At the r²SCAN level, LiGdCl4 (lithium gadolinium chloride) (space group I41/a, tetragonal) (at 300 kelvin) shows a frequency below which heat is carried in 100 nm grains (50%) of 36 cm-1 and a frequency below which heat is carried in 100 nm grains (90%) of 165 cm-1.
At the r2SCAN+rVV10 with HSE06 band edges level, monolayer ZrNI stacked on monolayer GaS shows an electron barrier from the lower sheet into the upper of -0.688 eV.
At the r2SCAN+rVV10 level, intermetallic SrHfBi2 (space group R-3m, rhombohedral) shows a volume of 31.4 Å³ per atom.
At the PBEsol level, magnesium on the thallium site (Mg_Tl) in HgTl2SnI4 (mercury thallium tin iodide) (space group C2/m, monoclinic) (Mg doping level: 25%) (remark: doubtful: the cells may differ in a second way, such as a distortion that only some of them made, so their differences needn't come from the stated change) shows a net spin moment of the cell of 0.981 μB and a largest spin moment on one atom of 0.275 μB.
At the a dielectric-dependent hybrid + SOC level, the β-AlIn0.5Ga0.5O3–β-In0.25Ga1.75O3 heterointerface on a (001) β-Ga2O3 substrate (remark: this method failed a lab check: barrier for holes) shows a hole barrier from the first layer into the second of 0.005 eV.
At the r²SCAN level, ErNiGa (space group Pnma) shows a width of hyperbolic range of 0.00 eV and a mean interband ε2 from 800 to 2500 nm of 41.
At the r²SCAN level, LiAgCl2 (lithium silver chloride) (space group I-42d, tetragonal) shows a lowest optical phonon at the zone centre (negative if imaginary) of 24.22 cm⁻¹, a mean electronic relative permittivity of 2.938, a long-wavelength refractive index (mean over directions) of 1.714 and a birefringence (extraordinary less ordinary index) of -0.015.
According to r²SCAN, intermetallic HfZr3Fe8 (space group R3m, rhombohedral) (remark: metallic, and in good metals electrons carry most of the heat) has a bulk over shear modulus of 1.58, a longitudinal sound speed of 5.53 km/s, a transverse sound speed of 3.24 km/s, a mean sound speed of 3.59 km/s, a Debye temperature of 436 K and a minimum lattice thermal conductivity of 1.1 W/(m K).